Simulation summary

Co8OsO4(SO4)7 (space group Pm); r2SCAN+U; unit cell volume (48 atoms) 547.2 Å³; volume per atom 11.40 Å³